According to DFT (r2SCAN), SmMgSn2 in P4/mmm has a D$_{calc}$ of 6.76 g cm⁻³, a signed distance to the hull of all other phases (positive above) of 36 meV atom⁻¹ and a Fermi-level density of states of 0.45 per eV per atom.

At the r²SCAN+rVV10 level, AuAcN in P2$_1$/c shows a D$_{calc}$ of 11.13 g cm⁻³, a signed distance to the hull of all other phases (positive above) of 95 meV atom⁻¹, a cohesive energy E$_c$ of 5.04 eV/atom and a Fermi-level density of states of 0.03 per eV per atom.

According to r²SCAN+U, NiSrO$_2$ in Cmcm has a D$_{calc}$ of 5.36 g cm⁻³ and a signed distance to the hull of all other phases (positive above) of 128 meV atom⁻¹.

According to r²SCAN+U, NiTeO$_4$ in Pnc2 has a D$_{calc}$ of 6.39 g cm⁻³ and a signed distance to the hull of all other phases (positive above) of 25 meV atom⁻¹.

At the DFT-PBEsol level, BiSc$_2$LaO$_6$ in R32 shows a D$_{calc}$ of 6.804 g cm⁻³, an avg. NN distance r$_{NN}$ of 2.130 Å, a lattice parameter a of 5.734 Å, a c of 13.72 Å and a ⟨d$_{NN}$⟩ (Sc site, 6-fold coordination) of 2.085 Å.

According to r²SCAN+rVV10, InSr$_2$RbBr$_6$ in P2$_1$/m has a D$_{calc}$ of 4.02 g cm⁻³, a signed distance to the hull of all other phases (positive above) of 41 meV atom⁻¹ and a cohesive energy E$_c$ of 3.61 eV/atom.

According to DFT (r2SCAN), RhLaLiO$_4$ in I4/mcm has a D$_{calc}$ of 5.67 g cm⁻³, a signed distance to the hull of all other phases (positive above) of 265 meV atom⁻¹ and a cohesive energy E$_c$ of 5.15 eV/atom.

At the DFT-PBE level, Mg$_4$GdCa$_4$ in I4/mmm shows a D$_{calc}$ of 2.41 g cm⁻³, a signed distance to the hull of all other phases (positive above) of 8 meV atom⁻¹, a cohesive energy E$_c$ of 2.00 eV/atom and a Fermi-level density of states of 0.99 per eV per atom.